DFT results

Sm2Cr3Sn4 [Cmce] by PBE => unit cell volume (36 atoms) 818.3 Å³
LiSbTe₂ [No. 164] by r2SCAN+rVV10 => unit cell volume (Z = 1) 112.8 Å³, volume per atom 28.21 Å³
ZrMoN2 [Pnma] by r2SCANh => unit cell volume 174.9 Å³, number of atoms in the cell 16, volume per atom 10.93 Å³
ordered Zn₀.₇₅Cd₀.₂₅Te₀.₇₅Se₀.₂₅ [No. 160] by PET-OMAD-S (machine-learned potential) => unit cell volume (hexagonal axes) 672.2 Å³, number of atoms in the cell 24, volume per atom 28.01 Å³